DFT results

Compound  Space group  Functional  Result
ZnMoO4·H2O  Fddd  r2SCAN  cell volume V 2389 Å³; number of formula units Z 16
vanadium diiodide  Pnnm  r2SCAN+U+rVV10  cell volume V 189.5 Å³; number of formula units Z 2; volume per atom 31.59 Å³
Ni$_{4}$Cu$_{5}$Al$_{3}$  P3m1  r2SCAN  cell volume V 138.5 Å³; number of formula units Z 1
FeCo$_{2}$PtN  P4/mmm  LDA  cell volume V 52.03 Å³; number of atoms in the cell 5
Hg$_{4}$SnPb$_{3}$S$_{4}$  P3m1  r2SCAN  cell volume V 344.6 Å³; number of formula units Z 1
La4ZnAg5  Amm2  PET-MAD-S 1.6 (machine-learned potential)  cell volume V (Z = 2) 516.5 Å³
ZrFePdSi2  I-4m2  PBE  cell volume V 148.6 Å³; number of formula units Z 2
AsTe$_{2}$  P$\bar{3}$m1  PBEsol  cell volume V (3 atoms) 81.03 Å³; volume per atom 27.01 Å³
SiPN$_{3}$  Cc  r2SCAN+rVV10  cell volume V (20 atoms) 222.6 Å³
GaSiTe  C2/m  r2SCAN+rVV10  cell volume V 319.3 Å³; number of formula units Z 4
Cs2MgCl4  I4/mmm  MS1  cell volume V 453.3 Å³; number of atoms in the cell 14
Cs$_{2}$CdSiO$_{4}$  Pca2$_{1}$  r2SCAN+rVV10  cell volume V (64 atoms) 1170 Å³; volume per atom 18.28 Å³
BaGd$_{2}$NiO$_{5}$  Immm  r2SCAN+U  cell volume V (Z = 2) 253.8 Å³
MgCdZnAs$_{2}$  P2$_{1}$/m  r2SCAN+rVV10  cell volume V 204.1 Å³; number of atoms in the cell 10
AgIr(SO$_{4}$)$_{2}$  C2/m  r2SCAN  cell volume V (Z = 2) 301.4 Å³
Rb2BaPtO4  I-4m2  MACE-MPA-0 (machine-learned potential)  cell volume V 316.6 Å³; number of atoms in the cell 16; volume per atom 19.79 Å³
actinium nitride  P6$_{3}$mc  LDA  cell volume V 94.92 Å³; number of atoms in the cell 4
Rb$_{2}$PdH$_{6}$  Fm$\bar{3}$m  r2SCAN  cell volume V (Z = 4) 619.8 Å³
K$_{2}$Ni$_{2}$ZrS$_{4}$  P$\bar{1}$  r2SCAN  cell volume V (Z = 1) 182.4 Å³
CuGa$_{4}$AlTe$_{8}$  P$\bar{4}$2m  HSE06  cell volume V (Z = 1) 427.0 Å³
VMo$_{6}$  R$\bar{3}$m  r2SCAN+SOC  cell volume V (hexagonal axes, Z = 3) 320.9 Å³
Be$_{4}$EuZn$_{4}$Al$_{4}$  C2/m  PBE+U  cell volume V (26 atoms) 402.0 Å³
KAgCd3S4  Cm  r2SCAN  cell volume V 459.9 Å³; number of formula units Z 2
Ru3Os  P63/mmc  PBEsol  cell volume V (8 atoms) 107.6 Å³